DFT results

formula, symmetry, method, result
H1 Nb1 Se2, "R3m, no. 160", r2SCAN+rVV10, unit cell volume (hexagonal axes) 203.5 Å³; number of formula units Z 3
Ag12 Al5 Sn1, "P-62m, no. 189", GAM, cell volume V (18 atoms) 320.8 Å³; volume per atom 17.82 Å³
InAlPAs, P3m1, RPBE, unit cell volume 102.1 Å³; number of formula units Z 1
Cs1 Hf1 I1 O6, "Imma, no. 74", r2SCAN, unit cell volume (Z = 4) 573.5 Å³
LiTlCl4, C2/m, r2SCAN+D3(BJ), cell volume V 287.4 Å³; number of atoms in the cell 12
Fe1 Ru3 Si5 W1, "P4mm, no. 99", HSE06, unit cell volume (Z = 1) 121.4 Å³
Ca1 In1 La2, "P4/mmm, no. 123", mBEEF, unit cell volume 137.6 Å³; number of atoms in the cell 4; volume per atom 34.39 Å³
Ba1 O2 Pd1, "P4/mmm, no. 123", r2SCAN, volume of the unit cell 63.56 Å³; number of formula units Z 1
Cr2 O9 W2, "Fddd, no. 70", PBE+U, volume of the conventional unit cell (104 atoms) 1429 Å³
Ga4 Hf1 Pt2 Zr1, "Amm2, no. 38", PBEsol, volume of the unit cell 262.6 Å³; number of formula units Z 2
strontium indium oxide (SrIn2O4), "Fd-3m, no. 227", r2SCAN, cell volume (56 atoms) 849.5 Å³; volume per atom 15.17 Å³
gallium sesquioxide (Ga2O3), "P63/mmc, no. 194", HSE06, unit-cell volume 101.8 Å³; number of formula units Z 2
CsBrCl2, Pa-3, r2SCAN+rVV10, cell volume (16 atoms) 584.8 Å³
C4 Hf2 Nb1 Ti1, "Pmm2, no. 25", r2SCAN+SOC, unit cell volume 92.64 Å³; number of atoms in the cell 8
Ag2 Co2 O6 Te1, "C2/m, no. 12", MACE-MPA-0 (machine-learned potential), volume of the conventional unit cell 327.1 Å³; number of formula units Z 2
La1 Se4 V1, "I41/a, no. 88", r2SCAN, unit cell volume 655.5 Å³; number of formula units Z 4